Simulation summary

- wurtzite InSb: revPBE+D3(BJ) unit cell volume (Z = 2) 139.2 Å³
- PtZn₄Co₄ [Cm]: PBEsol unit cell volume 217.7 Å³, number of formula units Z 2, volume per atom 12.10 Å³
- CoAuSn4 [P4/mmm]: mBEEF unit cell volume (Z = 1) 129.9 Å³
- Cd₃Hg₂SeTe₄ [I-4m2]: Stillinger-Weber (force field) unit cell volume 650.9 Å³, number of formula units Z 2
- RuAuO₃ [Pmmm]: MACE-MPA-0 (machine-learned potential) (remark: doubtful: it relaxed to a cell whose proportions differ from the given one's by over 8%) unit cell volume (5 atoms) 60.37 Å³
- BeZnSi2P4 [I-4]: r2SCANh unit cell volume 283.8 Å³, number of formula units Z 2
- tetragonal YNbO₄ [I4₁/a]: PET-OMAD-S (machine-learned potential) unit cell volume 291.5 Å³, number of formula units Z 4
- Hf₂ICl₅ [Amm2]: r2SCAN unit cell volume 502.4 Å³, number of formula units Z 2